{"formula": "Sn2Li2AgCsS4", "sg": "Cm", "xc": "r²SCAN", "isotropic shear modulus μ (Hill approximation) [GPa]": 5.42, "Young's modulus (Voigt–Reuss–Hill average) [GPa]": 13.71, "Hill-averaged Poisson ratio": 0.264, "polycrystalline P-wave velocity [km s⁻¹]": 2.211, "polycrystalline transverse sound velocity [km s⁻¹]": 1.251}
{"formula": "Al3Ni4Sc2", "sg": "Cmce", "xc": "r²SCAN", "Bader partial charge averaged over Sc sites [e]": 1.57, "Bader partial charge averaged over Ni sites [e]": -1.89, "Bader partial charge averaged over Al sites [e]": 1.47}
{"formula": "Na2PbI4", "sg": "Cmmm", "case": "Eu on Na's site", "xc": "DD-RSH-CAM", "(+1/-1) charge transition level above the VBM [eV]": 3.65, "(+1/-1) charge transition level below the CBM [eV]": 0.74, "(-1/-2) charge transition level above the VBM [eV]": 3.88, "(-1/-2) charge transition level below the CBM [eV]": 0.51, "(-2/-3) charge transition level above the VBM [eV]": 4.25, "(-2/-3) charge transition level below the CBM [eV]": 0.15}
{"formula": "ordered MgW0.5Mo0.5O3", "sg": "P1", "xc": "r2SCAN+U shifted to the HSE06 gap", "index of refraction at 55° to the b-axis for a wavelength of 589 nm": 2.33, "principal refractive index at 589 nm (axis inclined 16° to c)": 2.56, "principal refractive index at 589 nm (51° from a)": 2.60}